{"formula": "triclinic CsMnSn₃O₈", "sg": "P1, #1", "xc": "r²SCAN+U", "shortest Mn–O bond length [Å]": 1.92, "shortest Sn–O bond length [Å]": 1.98, "shortest Cs–O bond length [Å]": 3.05}
{"formula": "hexagonal ordered Mg₀.₅Zn₀.₅Au", "sg": "P6₃/mmc, #194", "xc": "r2SCAN meta-GGA", "Vzz(Mg) [×10²¹ V/m²]": -0.70, "Mg-site field-gradient asymmetry parameter": 0.00, "Mg NQCC (absolute value) [MHz]": 3.36, "frequency of the uppermost Mg NQR line [MHz]": 1.01, "Vzz(Zn) [×10²¹ V/m²]": 7.55, "Zn-site field-gradient asymmetry parameter": 0.00}
{"formula": "monoclinic InTi₂I₆", "sg": "C2, #5", "xc": "r²SCAN+U+rVV10", "valence band effective density of states Nv at 300 K [cm^-3]": 5.7e+20, "VB1–VB2 splitting in the spin channel of the VBM [eV]": 0.01, "separation of the valence-band edges of the two spin channels [eV]": 0.24}
{"formula": "orthorhombic Th₂NiC", "sg": "Cmcm, #63", "xc": "r2SCAN meta-GGA", "V/N [Å³/atom]": 20}